First-principles data

* AgGePSe [R3m, no. 160]: DFT (PBEsol) unit cell volume (hexagonal axes) 271.0 Å³, number of atoms in the cell 12
* C4SiTaZr2 [P3m1, no. 156]: MACE-MPA-0 (machine-learned potential) unit cell volume 115.8 Å³, number of atoms in the cell 8, volume per atom 14.48 Å³
* NbSi6W2 [Fmmm, no. 69]: PET-OMAD-S (machine-learned potential) unit cell volume (36 atoms) 493.4 Å³
* AgYPo2 [Fd-3m]: DFT (PBEsol) unit cell volume 1915 Å³, number of atoms in the cell 64
* Co2RuSi6 [P-3m1, no. 164]: r2SCAN meta-GGA unit cell volume (9 atoms) 119.3 Å³
* Al2B4N5P [Amm2, no. 38]: PET-MAD-S 1.6+D3(BJ) (machine-learned potential) unit cell volume (24 atoms) 305.1 Å³
* ordered Ge0.75Si0.25 [Pmn21, no. 31]: DFT-LDA unit cell volume 169.3 Å³, number of atoms in the cell 8
* CSi [P63/mmc, no. 194]: DFT (PBE) unit cell volume 33.90 Å³, number of formula units Z 2, volume per atom 8.474 Å³
* Hg2S4Sn [I-4, no. 82]: r2SCAN+rVV10 unit cell volume (Z = 2) 350.6 Å³
* AgGaZr [Amm2, no. 38]: r2SCAN+SOC unit cell volume 109.5 Å³, number of formula units Z 2
* Cu2HgO3 [C2/m, no. 12]: r2SCAN meta-GGA unit cell volume 284.9 Å³, number of formula units Z 4
* ZnPo [F-43m]: HSE06 hybrid DFT unit cell volume (8 atoms) 256.4 Å³
* Li2MgS2Se2Si [P1, no. 1]: PET-MAD-S 1.6 (machine-learned potential) unit cell volume 172.8 Å³, number of atoms in the cell 8
* Cl2KRb [P4/mmm, no. 123]: DFT-LDA unit cell volume 120.9 Å³, number of formula units Z 1, volume per atom 30.22 Å³
* Mn5Rh [Amm2]: r2SCAN meta-GGA unit cell volume 171.1 Å³, number of formula units Z 2
* Al8Mo3 [C2/m, no. 12]: r2SCAN meta-GGA unit cell volume 328.0 Å³, number of formula units Z 2, volume per atom 14.91 Å³
* Au2GaMg [P63/mmc, no. 194]: r2SCAN+rVV10 unit cell volume (8 atoms) 142.8 Å³, volume per atom 17.85 Å³
* BaCa2O8V2 [R-3, no. 148]: r2SCAN meta-GGA unit cell volume (hexagonal axes, Z = 3) 531.6 Å³
* AlCo3Mn2 [Cmmm, no. 65]: BEEF-vdW unit cell volume (12 atoms) 139.8 Å³
* Y2Au4In3 [P-3m1]: vdW-DF3-opt1 unit cell volume (9 atoms) 191.4 Å³
* AlCrF5 [C2/c, no. 15]: r2SCAN+rVV10 unit cell volume (28 atoms) 327.3 Å³
* Bi3PPt2 [P21, no. 4]: PET-OMat-S (machine-learned potential) unit cell volume (Z = 2) 285.6 Å³
* Al2SSe3Tl2 [P3m1, no. 156]: DFT (PBEsol) unit cell volume 178.7 Å³, number of formula units Z 1
* K2PdH6 [Fm-3m]: r2SCAN meta-GGA unit cell volume 538.1 Å³, number of formula units Z 4